Computed values

## MnFe2Ni3 (P4/mmm)
PBEsol+SOC results
remark: another spin order may be lower
net moment m per formula unit: 10.89 μ_B

## triclinic ZnCu$_2$SiSeS$_3$ (P1)
DFT (r2SCAN) results
net moment m per formula unit: 0.00 μ_B

## orthorhombic ZnNiY$_3$ (Fmmm)
DFT (r2SCAN) results
net moment m per formula unit: 0.00 μ_B

## Fe2Pt5Ni3 (C2/m)
DFT (PBEsol) results
remark: another spin order may be lower
net moment m per formula unit: 9.47 μ_B

## cubic CdCu$_2$O$_4$ (Fd-3m)
DFT (LDA) results
net moment m per formula unit: 1.66 μ_B

## orthorhombic Co$_6$MnCr$_5$ (Cmmm)
DFT (r2SCAN) results
net moment m per formula unit: 19.19 μ_B

## orthorhombic Cs$_2$SiAs$_2$ (Ibam)
DFT (r2SCAN) results
net moment m per formula unit: 0.00 μ_B

## Pd3AsSe2S3 (P212121)
DFT (r2SCAN) results
net moment m per formula unit: 0.00 μ_B

## cubic TiLa$_3$O$_6$ (F-43m)
r2SCAN+U results
net moment m per formula unit: 1.0 μ_B

## monoclinic Zr$_2$MoSe$_6$ (C2/m)
DFT (LDA) results
remark: not the ground state
net moment m per formula unit: 0.00 μ_B

## NdNiIn4 (Cmcm)
DFT (r2SCAN) results
remark: 4f moments left out
net moment m per formula unit: 0.00 μ_B

## rhombohedral Mg$_2$Mn$_3$STe$_4$ (R3m)
r2SCAN+rVV10 results
remark: not the ground state
net moment m per formula unit: 15.0 μ_B

## Ti2CoAl3 (Cmmm)
DFT (PBEsol) results
remark: another spin order may be lower
net moment m per formula unit: 0.93 μ_B

## orthorhombic Tl$_3$Pd$_5$ (Cmcm)
DFT (r2SCAN) results
net moment m per formula unit: 0.00 μ_B

## rhombohedral Co$_3$W (R-3m)
DFT (PBEsol) results
remark: another spin order may be lower
net moment m per formula unit: 0.58 μ_B

## tetragonal BiInPd$_6$ (P4/mmm)
DFT (r2SCAN) results
net moment m per formula unit: 0.00 μ_B